According to PBEsol, harmonic, ZrSiP2N6 in C2/c, no. 15 has an ω_upper/ω_lower for the first phonon band gap (PBEsol, 1 if none) of 1.15, a ZPE (PBEsol) of 104.9 meV atom⁻¹, a PBEsol vibrational entropy S_vib at 298 K of 104 J/(mol K) and a harmonic lattice specific heat at 298 K computed with the PBEsol functional of 144 J/(mol K). According to PBEsol, harmonic, Ni2In3 in P-3m1 has an ω_upper/ω_lower for the first phonon band gap (PBEsol, 1 if none) of 1, a ZPE (PBEsol) of 25.7 meV atom⁻¹ and a PBEsol vibrational entropy S_vib at 298 K of 187.5 J/(mol K). At the PBEsol, harmonic level, Ir2HgTe in P-6m2, no. 187 (element: Te) shows an ω_upper/ω_lower for the first phonon band gap (PBEsol, 1 if none) of 1, a ZPE (PBEsol) of 22.0 meV atom⁻¹, a PBEsol vibrational entropy S_vib at 298 K of 166.8 J/(mol K), a harmonic lattice specific heat at 298 K computed with the PBEsol functional of 96.8 J/(mol K), a normalized first moment of the Te partial phonon DOS (PBEsol) of 141 cm^-1 and a DFT-PBEsol per-axis ⟨u²⟩^(1/2) of Te at T = 298 K of 0.073 Å. According to PBEsol, harmonic, NaLiLu2O4 in R3m (element: Lu) has an ω_upper/ω_lower for the first phonon band gap (PBEsol, 1 if none) of 1.11, a ZPE (PBEsol) of 55.1 meV atom⁻¹, a PBEsol vibrational entropy S_vib at 298 K of 180.8 J/(mol K), a harmonic lattice specific heat at 298 K computed with the PBEsol functional of 164.8 J/(mol K), a normalized first moment of the Lu partial phonon DOS (PBEsol) of 137 cm^-1 and a DFT-PBEsol per-axis ⟨u²⟩^(1/2) of Lu at T = 298 K of 0.067 Å.